Calculated properties

Formula, Space group, System, Functional, Remark, Result
ScHf2TiN4, P2/m, -, DFT (r2SCAN), -, C44 194 GPa; C55 193 GPa; C66 178 GPa; C15 -23.0 GPa; C25 22.0 GPa
TaI5Cl6, P-1, -, r2SCAN+rVV10, -, heat of formation -0.86 eV/atom
IrSF, C2/m, -, r2SCAN+rVV10, -, atomic volume 15.5 Å³ per atom
Cs3Co(NO2)6, Fm-3, -, r2SCAN+U, -, "B/G ratio 1.93; longitudinal sound velocity 3.16 km s⁻¹; v_t 1.75 km s⁻¹; Debye-averaged speed of sound 1.95 km s⁻¹; Debye temperature θ_D 230 K; κ_L,min 0.58 W/mK"
BaCa2MnPHF4, R3m, -, DFT (r2SCAN), -, energy above the convex hull of competing phases 93 meV per atom
SrIrSbO6, P-31c, -, DFT (r2SCAN), -, number of 2p electrons per oxygen atom in filled states 5.0; normalized first moment of the occupied O 2p projected density of states about the VBM -3.87 eV
monolayer BiOBr in contact with Ag(100), -, -, r2SCAN+rVV10 with HSE06 band edges, "this method failed a lab check: a barrier's change between two contacts, against spectra", p-SBH 3.59 eV
K6Na15Tl18H, Pm-3, -, DFT (r2SCAN), -, mean atoms-in-molecules (AIM) basin volume for K 25.5 Å3; mean atoms-in-molecules (AIM) basin volume for Na 12.4 Å3; mean atoms-in-molecules (AIM) basin volume for Tl 48.3 Å3; mean atoms-in-molecules (AIM) basin volume for H 5.6 Å3
TiTaAu, P4/nmm, -, DFT (r2SCAN), -, C11 222 GPa; C12 130 GPa; C13 146 GPa; C33 236 GPa; C44 79.8 GPa; C66 92.9 GPa
wurtzite CdSe, -, Zr_Cd center, DD-RSH-CAM, further charges may be stable, ε(2+/+) − E_v 1.75 eV; E_c − ε(2+/+) 0.36 eV
TiTa2FeCoGeC3, P4mm, -, DFT (r2SCAN), -, heat of formation -0.52 eV/atom
ilmenite-type ZnGeO3, R-3, +3% isotropic strain within the (11-20) plane, DFT-PBEsol, doubtful: a label or description may not fit the structure that was computed, atomic volume 10.3 Å³ per atom